When C40 tantalum disilicide in No. 180 is calculated with GGA-PBEsol, the cell volume V is 129.3 Å³ and the number of formula units Z is 3. We ran HISS on La4Ni6Pt2SiGe7 in I-42m and found that its cell volume V is 687.5 Å³ and its number of atoms in the cell is 40. We ran HSE on GaScIn2N4 in No. 65 and found that its cell volume V is 183.5 Å³ and its number of formula units Z is 2. When CsNaFe2Br8 in No. 2 is calculated with r2SCAN+U+rVV10, the cell volume V is 421.7 Å³, the number of formula units Z is 1 and the volume per atom is 35.14 Å³.